Computed values

When Cs<sub>3</sub>InSb<sub>2</sub> (Ibam, orthorhombic) is calculated with r2SCAN+rVV10, the unit-cell volume is 1107 Å³, the number of formula units Z is 4 and the volume per atom is 46.13 Å³.

We ran r2SCAN+rVV10 on LaHgCd (P6<sub>3</sub>/mmc, hexagonal) and found that its unit-cell volume is 156.0 Å³, its number of atoms in the cell is 6 and its volume per atom is 26.00 Å³.

When Zr<sub>6</sub>As<sub>5</sub>N<sub>2</sub>H<sub>2</sub> (R-3m, rhombohedral) is calculated with r2SCAN+D4, the unit-cell volume (hexagonal axes) is 756.4 Å³ and the number of atoms in the cell is 45.

When B4Sb3As (P-43m) is calculated with DFT-PBEsol, the unit-cell volume (8 atoms) is 134.4 Å³ and the volume per atom is 16.80 Å³.

When Pb<sub>2</sub>BiTaO<sub>6</sub> (I4/m, tetragonal) is calculated with DFT-PBEsol, the unit-cell volume (20 atoms) is 299.8 Å³.

We ran r2SCAN+rVV10 on CuSiB<sub>6</sub> (Cmce, orthorhombic) and found that its unit-cell volume (Z = 8) is 567.7 Å³ and its volume per atom is 8.870 Å³.

When AuInNF (R3m, rhombohedral) is calculated with PBE+D3(BJ), the unit-cell volume (hexagonal axes, Z = 3) is 184.5 Å³.

We ran HSE03 on PdPt<sub>3</sub>Te<sub>4</sub> (C2/m, monoclinic) and found that its unit-cell volume (Z = 2) is 345.6 Å³.

When In2GaAl3N6 (P31m) is calculated with DFT-PBE, the unit-cell volume is 150.3 Å³ and the number of atoms in the cell is 12.

We ran DFT (r2SCAN) on TaSbO<sub>5</sub> (Cmmm, orthorhombic) and found that its unit-cell volume (28 atoms) is 515.2 Å³.

We ran PET-MAD-S 1.6 (machine-learned potential) on RhTe (P63/mmc) and found that its unit-cell volume (Z = 2) is 80.39 Å³.

We ran PET-MAD-S 1.6 (machine-learned potential) on Na2AgAuF8 (Fmmm) and found that its unit-cell volume is 647.4 Å³ and its number of formula units Z is 4.

When ScIn<sub>28</sub>Ga<sub>3</sub>O<sub>48</sub> (P-1, triclinic) is calculated with DFT (r2SCAN), the unit-cell volume (Z = 1) is 1020 Å³.

We ran SevenNet-0 (machine-learned potential) on ScCdSn (P-62m, hexagonal) and found that its unit-cell volume (Z = 3) is 211.8 Å³ and its volume per atom is 23.54 Å³.

We ran PBE+D3(BJ) on TiSTe (P3m1) and found that its unit-cell volume is 64.86 Å³, its number of atoms in the cell is 3 and its volume per atom is 21.62 Å³.

We ran DFT (r2SCAN) on Er<sub>3</sub>Rh<sub>5</sub>Al<sub>2</sub> (R-3m, rhombohedral) and found that its unit-cell volume (hexagonal axes) is 504.0 Å³ and its number of atoms in the cell is 30.

We ran DFT (r2SCAN) on LiV<sub>2</sub>N<sub>3</sub> (Cmcm, orthorhombic) and found that its unit-cell volume (24 atoms) is 243.1 Å³ and its volume per atom is 10.13 Å³.

When LiAuGe<sub>2</sub>Cl<sub>6</sub> (R-3, rhombohedral) is calculated with DFT (r2SCAN), the unit-cell volume (hexagonal axes) is 837.0 Å³, the number of formula units Z is 3 and the volume per atom is 27.90 Å³.

When TiAl<sub>2</sub> (Cmcm, orthorhombic) is calculated with PET-OMat-S (machine-learned potential), the unit-cell volume is 193.9 Å³, the number of formula units Z is 4 and the volume per atom is 16.16 Å³.

When LiFeZrSnO6 (R3) is calculated with hybrid DFT (HSE06) (remark: not the ground state), the unit-cell volume (hexagonal axes) is 337.5 Å³ and the number of atoms in the cell is 30.

We ran DFT-PBE on InAlSb<sub>2</sub> (C2, monoclinic) and found that its unit-cell volume is 265.2 Å³ and its number of formula units Z is 2.

We ran DFT (r2SCAN) on NdN (P6<sub>3</sub>/mmc, hexagonal) and found that its unit-cell volume is 79.68 Å³, its number of formula units Z is 2 and its volume per atom is 19.92 Å³.

When rocksalt CrN is calculated with DFT (r2SCAN) (remark: not the ground state; doubtful), the unit-cell volume is 73.65 Å³ and the number of atoms in the cell is 8.

We ran r2SCAN+D3(BJ) on SiSbSe<sub>3</sub> (R-3, rhombohedral) and found that its unit-cell volume (hexagonal axes) is 790.5 Å³ and its number of atoms in the cell is 30.